Simulation summary

Compound; Symmetry; System; Theory; Remark; Result
rhombohedral ordered Mg0.5Hg0.5Se0.5S0.5; R3m, rhombohedral; Cd interstitial; r²SCAN+rVV10; with one Hg atom pushed out of its site, with the framework broken; binding energy (BE) of one additional Cd atom -1.01 eV
rhombohedral K2P; R-3m, rhombohedral; -; r²SCAN+rVV10 shifted to the HSE06 gap; -; "calculated E_onset − Eg 0.19 eV; optical absorption edge at 10 μm⁻¹ (direct transitions only) 1.94 eV; theoretical maximum power conversion efficiency of a 0.5 μm thick solar cell from direct absorption 19.7 %"
tetragonal ordered YMg0.75Cd0.25; P4/mmm, tetragonal; -; r²SCAN; -; "rms band velocity at the Fermi level 3.68 ×10⁵ m/s; plasma frequency along the direction where it is highest 3.52 eV"
K2MgNiSi2O7; P312; -; r²SCAN+U; -; incompressibility 131 GPa
Fe2Pt; P-3m1; at 5 GPa; GGA-PBEsol; -; magnetic moment per atom 2.0 μB per atom
RhAsS; Pmn21; -; r²SCAN; -; "Vzz(Rh) 1.82 ×10²¹ V/m²; η of the EFG at Rh 0.54; Vzz(As) 24.3 ×10²¹ V/m²; η of the EFG at As 0.10; absolute value of the nuclear quadrupole coupling constant of arsenic 183 MHz; highest nuclear quadrupole resonance frequency of arsenic 91.6 MHz"
cubic In5AgSe8; F-43m, cubic; -; r²SCAN+rVV10; -; "D_calc 5.96 g/cm³; energy relative to competing phases -4 meV atom⁻¹; cohesive energy Ec 3.35 eV/atom; DOS at EF 0.02 per eV per atom"
tetragonal Au8NiMnSc2; I4/mmm, tetragonal; -; HSE06; -; E_f -0.5 eV/atom
orthorhombic K2SiO3; Cmce, orthorhombic; -; r²SCAN; -; "first-neighbor distance r(Si–O) 1.60 Å; first-neighbor distance r(K–O) 2.68 Å"
Fe3Ni2; Immm; -; r²SCAN; -; "volume-specific absorption cross-section σ_abs/V of a small sphere in H₂O (400–700 nm) 14 μm²/μm³; volume-specific absorption cross-section σ_abs/V of a small sphere in H₂O (700–1350 nm) 5.3 μm²/μm³"
monoclinic C7H3AgN2O6; P21/c, monoclinic; -; r²SCAN+rVV10; -; "band-gap shift per unit pressure -113 meV/GPa; calculated derivative of the band gap with respect to ln V 2.26 eV; calculated rate of change of the minimum vertical gap with the natural logarithm of volume 2.19 eV; K 20.1 GPa"
K2UF6; P-62m; -; r²SCAN; -; "Voigt–Reuss–Hill shear modulus 23.70 GPa; polycrystalline Young's modulus (Hill) 61.80 GPa; maximum spin magnetic moment on a single atom 1.699 μB; polycrystalline Poisson's ratio ν (Hill average) 0.304; polycrystalline longitudinal sound velocity 4.026 km/s; vt (polycrystal) 2.137 km/s"
rhombohedral Al2CaB2O7; R32, rhombohedral; pressurized to 8 GPa; HSE06+BSE; -; "lowest direct exciton binding energy 1.175 eV; optical gap (lowest bright exciton) 5.580 eV; refractive index at 589 nm including excitonic effects 1.648"
orthorhombic CoTiP; Pnma, orthorhombic; -; r²SCAN; -; incompressibility 226 GPa
hexagonal CoTiGe; P-62m, hexagonal; (0001) in-plane biaxial strain of +2.4%; GGA-PBEsol; -; mean atomic volume 13 Å³/atom
Na2YCuF8; P-1; -; r²SCAN; -; mean atomic volume 14 Å³/atom